AuAgInSn3 (Pmm2) by GGA-PBEsol => unit-cell volume (Z = 1) 146.5 Å³
AlIn2Ga3As6 (Cm, #8) by GGA-PBEsol => unit-cell volume 588.8 Å³, number of formula units Z 2
ZrCoBi (F-43m, #216) by DFT-LDA => unit-cell volume 226.0 Å³, number of formula units Z 4
TaTiSi (I4/mmm) by GGA-PBEsol (remark: doubtful: it relaxed to a cell whose proportions differ from the given one's by over 8%) => unit-cell volume 183.5 Å³, number of atoms in the cell 12, volume per atom 15.29 Å³
Mg2LaZn4 (I4/mmm) by r²SCAN => unit-cell volume (Z = 2) 270.9 Å³
RhS2 (Pa-3) by GGA-PBEsol => unit-cell volume 181.7 Å³, number of formula units Z 4
Fe2Co2Al7 (R-3m, #166) by r²SCAN => unit-cell volume (hexagonal axes, 33 atoms) 491.7 Å³
La13Ni2Al4 (Immm, #71) by r²SCAN => unit-cell volume 1213 Å³, number of atoms in the cell 38
TlAlO2 (P6_3/mmc, #194) by MS0 => unit-cell volume (Z = 2) 99.96 Å³, volume per atom 12.49 Å³
RuCoNi2Si8 (P4/mmm, #123) by r2SCAN+SOC => unit-cell volume (Z = 1) 159.5 Å³, volume per atom 13.29 Å³
Hf2SnS2Se4 (P3m1, #156) by rVV10 => unit-cell volume (9 atoms) 226.3 Å³, volume per atom 25.14 Å³
pyrite-type PtSb2 (Pa-3) by r²SCAN => unit-cell volume 275.2 Å³, number of atoms in the cell 12, volume per atom 22.93 Å³
Zr2NiBe3 (P6/mmm, #191) by r²SCAN => unit-cell volume (12 atoms) 165.8 Å³
VNb2CN2 (Immm, #71) by GGA-PBEsol (remark: doubtful) => unit-cell volume 122.8 Å³, number of formula units Z 2
CsRbMg2Bi2 (P4mm, #99) by PET-MAD-S 1.6 (machine-learned potential) => unit-cell volume 223.2 Å³, number of atoms in the cell 6, volume per atom 37.20 Å³
Cd2OS (P3m1) by SevenNet-l3i5 (machine-learned potential) => unit-cell volume 85.14 Å³, number of atoms in the cell 4
Zr4PbGe (Imma, #74) by HISS => unit-cell volume (Z = 4) 522.3 Å³
HfZnAs2 (P3m1, #156) by HSE => unit-cell volume 87.04 Å³, number of formula units Z 1
Be2Cd3STe4 (Imm2, #44) by r²SCAN => unit-cell volume (20 atoms) 549.6 Å³
Sr2TiSnO6 (P4/mmm, #123) by MACE-MPA-0 (machine-learned potential) => unit-cell volume 130.1 Å³, number of atoms in the cell 10
Cu2AlGaSe4 (I-4, #82) by PBEsol+U => unit-cell volume (16 atoms) 343.1 Å³
Co3Al2Si (P-3m1, #164) by DFT-LDA => unit-cell volume 64.01 Å³, number of formula units Z 1
Bi3AlO (Pm-3m, #221) by GGA-PBEsol => unit-cell volume 117.5 Å³, number of formula units Z 1
In6GaP3As4 (R3m, #160) by SCAN+rVV10 => unit-cell volume (hexagonal axes, Z = 3) 1096 Å³, volume per atom 26.09 Å³